{"formula": "thortveitite-type indium germanate", "sg": "No. 12", "case": "-3.6% isotropic strain within the (100) plane", "xc": "r2SCAN", "calculated band gap [eV]": 2.75, "lab value": "unstrained In2Ge2O7 (C2/m): band gap 4.43 eV"}